Computed values

| Formula | Symmetry | Functional | Absorption cross section per unit volume of a small sphere in water from 400 to 700 nm [μm²/μm³] | Absorption cross section per unit volume of a small sphere in water from 700 to 1350 nm [μm²/μm³] |
|---|---|---|---|---|
| La3Ir4Sn4 | I-43m | DFT-r2SCAN | 12 | 3.0 |
| V4InGeN2 | P-6m2 | DFT-r2SCAN | 14 | 5.1 |
| ZnGaAl14 | Amm2 | DFT-r2SCAN | 2.1 | 0.68 |
| CaRhIn6 | P4/mmm | DFT-r2SCAN | 13 | 5.9 |
| Pd4Au3 | C2/m | DFT-r2SCAN | 19 | 4.6 |
| Y3O2N | Pnma | DFT-r2SCAN | 77 | 1.8 |
| Rh4PtIn5 | P4/mmm | DFT-r2SCAN | 21 | 7.6 |
| ZrCuIn | F-43m | DFT-r2SCAN | 11 | 4.1 |